Ba2NbO6Zn (space group Fm-3m, no. 225) by DFT (r2SCAN) => B0 126 GPa
BiSbTe3 (space group R3m, no. 160) by r2SCAN+rVV10 and r2SCAN => αe 0.249, electron polaron binding energy Ep 3.8 meV, electron polaron mass 0.13 m_e, hole Fröhlich parameter αh 0.262, h⁺ polaron binding energy 4.0 meV, polaronic hole mass 0.15 m_e
HfZrO (space group P21/c) by DFT (r2SCAN) => average Bader charge of Hf 0.67 e, average Bader charge of Zr 0.83 e, average Bader charge of O -1.50 e
Cs2Al2P2S (space group C2/m) by SCAN => hole effective mass (harmonic mean over directions) 0.666 m_e
Ag2Mg5Pd (space group Pbam, no. 55) by DFT (r2SCAN) => B0 65 GPa
AuCa2N (space group Cmcm, no. 63), hole carriers by r2SCAN + spin-orbit coupling (remark: The undoped crystal's own electrons and holes change the coefficient by 10 μV/K or more up to 10²⁰ per cm³ at 300 K, up to 10²⁰ at 600 K and up to 10²¹ at 900 K, and the second set's often at heavier doping and lower temperature too. Those values, of which some even have their sign reversed, hang on the overlap, and on giving electrons and holes the same relaxation time. r2SCAN can close a real gap. HSE06 gives these bands no gap) => 600 K Seebeck coefficient when doped to 1e+19 carriers per cubic centimeter 5 μV/K, 600 K Seebeck coefficient when doped to 1e+20 carriers per cubic centimeter 28 μV/K, 600 K Seebeck coefficient when doped to 1e+21 carriers per cubic centimeter 32 μV/K
HfRh8Sb2 (space group Immm, no. 71) by DFT (r2SCAN) => mean Bader basin volume V_Bader of Hf 11.7 Å³, mean Bader basin volume V_Bader of Rh 16.4 Å³, mean Bader basin volume V_Bader of Sb 16.5 Å³
4H-Ge, point defect C_Ge, 4e site at (0, 0, 0.09), most favorable growth conditions for the defect by r2SCAN with HSE06 band edges => formation energy (EF = Eg/2) 2.39 eV
LaYNiRh (space group Amm2) by DFT (r2SCAN) => real part of the dielectric function at 633 nm -1.8, Im(ε) at 633 nm 24
HfRhCuAl (space group F-43m), Zr substituting for Hf, 1 in 8 by SG4 => N(E) within ~0.4 eV of EF 0.571 states/eV per atom
aluminum hafnium silicon oxynitride glass (Al0.7Hf0.18Si0.12O0.66N0.66) by r2SCAN+rVV10 (remark: a learned potential made the glass; this method failed its lab check; its conductivities tend to be low) => vibrational thermal conductivity at 100 K in the Allen–Feldman model 0.401 W/(m·K), vibrational thermal conductivity at 150 K in the Allen–Feldman model 0.649 W/(m·K), vibrational thermal conductivity at 200 K in the Allen–Feldman model 0.849 W/(m·K), vibrational thermal conductivity at 250 K in the Allen–Feldman model 1.00 W/(m·K), vibrational thermal conductivity at 400 K in the Allen–Feldman model 1.26 W/(m·K), vibrational thermal conductivity at 500 K in the Allen–Feldman model 1.34 W/(m·K)
K2Mg(H2P2O7)2·2H2O (space group P-1, no. 2) by DFT (r2SCAN) => formation energy -1.98 eV atom⁻¹
F3In (space group R-3c, no. 167) by DFT (r2SCAN) => average phonon frequency of the In atoms 184 cm^-1, average phonon frequency of the F atoms 289 cm^-1
AuInZr (space group F-43m, no. 216) by hybrid DFT (HSE06) (remark: without LO-TO splitting) => highest-frequency Γ mode without LO–TO splitting 177 cm^-1
CuGe2Ta (space group P4/nmm, no. 129) by optB88-vdW => N(E) within ~0.2 eV of EF 0.265 states/eV per atom
PbFCl-type BaFI by r2SCAN+rVV10 shifted to the HSE06 gap => direct absorption edge (α = 1 μm⁻¹) 5.52 eV, calculated absorption onset energy minus bandgap 0.54 eV, direct absorption edge (α = 10 μm⁻¹) 6.24 eV, α_dir(589 nm) 0.00 per μm, photovoltaic efficiency limit of a 0.5 μm film from direct optical transitions 0.0 %
HfS2 (0001) covered by InPS4 (100) by r2SCAN+rVV10 => interfacial work of separation 0.147 J/m2, shortest nearest-neighbor distance across the interface 3.34 angstrom, interfacial dipole energy -0.0499 eV
Ga3HfZn3 (space group R-3m, no. 166) by DFT (r2SCAN) => B0 88 GPa
hexagonal MoP by DFT (r2SCAN) => average phonon frequency of the Mo atoms 224 cm^-1, average phonon frequency of the P atoms 354 cm^-1
Ga2S3 (space group Imm2, no. 44) by DFT (r2SCAN) => energy offset between the first and second valence bands 1.18 eV
Cu2F8Zn (space group P21/c, no. 14) by hybrid DFT (HSE06) => calculated band gap Eg 3.10 eV
PtRh (space group Pmmn, no. 59) by DFT (r2SCAN) => ρ 17.05 g cm⁻³, average nearest-neighbor distance 2.687 angstrom, unit-cell parameter a 2.738 angstrom, unit cell dimension b 3.858 angstrom, c lattice constant 5.494 angstrom, mean distance between the rhodium site and the 12 closest atoms 2.728 angstrom
75R-CSi by DFT (PBEsol) => calculated band gap Eg 1.85 eV; vs experiment: CSi (6H, P63mc): band gap = 3.0 eV (298 K)
AgH4Li3S2Se2 (space group P1, no. 1), (1+1) SL by PET-OMat-S (machine-learned potential) => B0 21 GPa